DFT results

Formula	Space group	System	Method	Remark	Result
4H-carborundum	P6_3mc, #186	nitrogen–titanium defect pair (N_i–Ti_Si)	DFT-HSE06	Ti_Si–N_i can rearrange into a lower defect; N_i can rearrange into a lower defect	pair binding energy for Ti_Si^0 + N_i^2+ ⇌ (Ti_Si-N_i)^2+ (energy cost of separating the pair) 0.90 eV; pair binding energy for Ti_Si^0 + N_i^1+ ⇌ (Ti_Si-N_i)^1+ (energy cost of separating the pair) 0.64 eV; pair binding energy for Ti_Si^0 + N_i^0 ⇌ (Ti_Si-N_i)^0 (energy cost of separating the pair) 1.01 eV; pair binding energy for Ti_Si^0 + N_i^1- ⇌ (Ti_Si-N_i)^1- (energy cost of separating the pair) 1.63 eV
C-type yttrium(III) oxide	-	calcium–aluminum defect pair (Ca_Y–Al_Y)	DFT-r2SCAN	-	pair binding energy for Al_Y^1+ + Ca_Y^1- ⇌ (Al_Y-Ca_Y)^0 (energy cost of separating the pair) 0.46 eV; pair binding energy for Al_Y^0 + Ca_Y^1- ⇌ (Al_Y-Ca_Y)^1- (energy cost of separating the pair) 0.10 eV
HfSiO4	I41/amd	P on Si's site next to Ti on Hf's site	DFT-HSE06	-	pair binding energy for P_Si^1+ + Ti_Hf^0 ⇌ (P_Si-Ti_Hf)^1+ (energy cost of separating the pair) 0.12 eV; pair binding energy for P_Si^1+ + Ti_Hf^1- ⇌ (P_Si-Ti_Hf)^0 (energy cost of separating the pair) 0.55 eV; pair binding energy for P_Si^1+ + Ti_Hf^2- ⇌ (P_Si-Ti_Hf)^1- (energy cost of separating the pair) 1.02 eV; pair binding energy for P_Si^1- + Ti_Hf^1- ⇌ (P_Si-Ti_Hf)^2- (energy cost of separating the pair) 0.14 eV; pair binding energy for P_Si^1- + Ti_Hf^2- ⇌ (P_Si-Ti_Hf)^3- (energy cost of separating the pair) 0.10 eV
beta-Ga2O3	C2/m	Be on Ga's site next to Ca on Ga's site	DFT-HSE06	-	pair binding energy for Fermi level in the middle of the gap (energy cost of separating the pair) -0.24 eV; pair binding energy for Fermi level at the conduction band minimum (energy cost of separating the pair) -0.24 eV; pair binding energy for neutral pair from neutral constituents (energy cost of separating the pair) 1.20 eV
monoclinic hafnium dioxide	-	scandium–aluminum defect pair (Sc_Hf–Al_Hf)	DFT-HSE06	the host may rearrange around Al_Hf–Sc_Hf(0)	pair binding energy for neutral pair from neutral constituents (energy cost of separating the pair) 1.64 eV